Computed values

Ag4Au5Pd (P2/m) by PBEsol+DMFT => Sommerfeld coefficient γ 7.40 mJ/(mol K²)
Al3 Co1 Cu3 Pt1 (P4mm), in the CoPtNi3Al3 lattice by PBEsol+DMFT => Sommerfeld coefficient γ 11.064 mJ/(mol K²)
Ba1 Mn1 P2 V1 (I-4m2), biaxial ε∥ = -2.25%, (001) plane by PBEsol+DMFT => Sommerfeld coefficient γ 26.085 mJ/(mol K²)
Mn1 Mo1 V2, (110) slab, ~8 Å thick by PBEsol+DMFT => Sommerfeld coefficient γ 14.984 mJ/(mol K²)
Al1 Ni1 Rh2 (Fm-3m) by PBEsol+DMFT => Sommerfeld coefficient γ 27.212 mJ/(mol K²)
V3Ag4 (Fmmm) by PBEsol+DMFT (remark: doubtful: the cells may differ in a second way, such as a distortion that only some of them made, so their differences needn't come from the stated change) => Sommerfeld coefficient γ 32.186 mJ/(mol K²)
Co2 Hf1 Sc1 (P4/mmm), (110) face, t_film = 8.8 Å by PBEsol+DMFT => Sommerfeld coefficient γ 11.684 mJ/(mol K²)
Ga1 Ni1 Pd1 Rh1 (F-43m), biaxial ε∥ = -1%, (001) plane by PBEsol+DMFT => Sommerfeld coefficient γ 33.848 mJ/(mol K²)